DFT-r2SCAN gives cubic GaGePd (No. 216) a L* value of 80, an a* value of -1, a CIE b* of -8 and a C* of 8.
DFT-r2SCAN predicts that La2ScRh4Ga3 (P-4m2) has a L* value of 77, an a* value of -2, a CIE b* of 0.00 and a C* of 2.
DFT-r2SCAN predicts that hexagonal In3Sc5 (No. 193) has a L* value of 74, an a* value of 7, a CIE b* of 7 and a C* of 10.
DFT-r2SCAN predicts that Ti2CuSi2 (C2/m) has a L* value of 75, an a* value of 0.00, a CIE b* of 3 and a C* of 3.
DFT-r2SCAN predicts that tetragonal Au4Pd4Ti (No. 139) has a L* value of 84, an a* value of 4, a CIE b* of -2 and a C* of 5.
DFT-r2SCAN predicts that LaAgO3 (R-3c) has a L* value of 58, an a* value of 3, a CIE b* of 0.00 and a C* of 3.
DFT-r2SCAN gives trigonal CaGa2MgPd2 (No. 164) a L* value of 90, an a* value of -8, a CIE b* of 26 and a C* of 27.
DFT-r2SCAN predicts that orthorhombic CuSn2 (No. 62) has a L* value of 92, an a* value of -1, a CIE b* of 2 and a C* of 2.
r2SCAN+rVV10 predicts that hexagonal Ca4CuRhZn2 (No. 187) has a L* value of 82, an a* value of 0.00, a CIE b* of 8 and a C* of 8.
DFT-r2SCAN predicts that ZrNb2Pd9 (I4/mmm) has a L* value of 79, an a* value of 1, a CIE b* of -4 and a C* of 5.
r2SCAN+rVV10 gives orthorhombic AlBaZn (No. 63) a L* value of 76, an a* value of 3, a CIE b* of 1 and a C* of 4.
DFT-r2SCAN predicts that monoclinic Mo4Nb4V3 (No. 12) has a L* value of 83, an a* value of -1, a CIE b* of 2 and a C* of 2.
DFT-r2SCAN predicts that cubic PtRh3 (No. 221) has a L* value of 92, an a* value of -1, a CIE b* of 3 and a C* of 3.
DFT-r2SCAN gives tetragonal PdRuSn2Sr (No. 129) a L* value of 79, an a* value of 1, a CIE b* of 10 and a C* of 11.
DFT-r2SCAN gives cubic AlCrRhTi (No. 216) a L* value of 78, an a* value of 0.00, a CIE b* of 4 and a C* of 4.
DFT-r2SCAN predicts that tetragonal BBi2Sc4 (No. 139) has a L* value of 69, an a* value of 3, a CIE b* of -3 and a C* of 5.
DFT-r2SCAN gives Sr3CaZn8 (R3m) a L* value of 87, an a* value of 6, a CIE b* of 3 and a C* of 7.
DFT-r2SCAN predicts that hexagonal CrIr6Mo (No. 187) has a L* value of 83, an a* value of -2, a CIE b* of -2 and a C* of 2.
DFT-r2SCAN predicts that PdPt9Al2 (P4/mmm) has a L* value of 84, an a* value of -1, a CIE b* of 3 and a C* of 3.
DFT-r2SCAN gives tetragonal Fe2NRuZn (No. 123) a L* value of 77, an a* value of 3, a CIE b* of 2 and a C* of 3.
DFT-r2SCAN predicts that tetragonal Ag2AsBaGe (No. 107) has a L* value of 70, an a* value of -1, a CIE b* of 0.00 and a C* of 1.
DFT-r2SCAN predicts that cubic FeRuWZn (No. 216) has a L* value of 79, an a* value of 1, a CIE b* of -4 and a C* of 4.
DFT-r2SCAN gives SrMgPt2Zn2 (P-3m1) a L* value of 82, an a* value of -5, a CIE b* of 6 and a C* of 8.
DFT-r2SCAN gives tetragonal CaPt2TiZn (No. 119) a L* value of 72, an a* value of 5, a CIE b* of -3 and a C* of 6.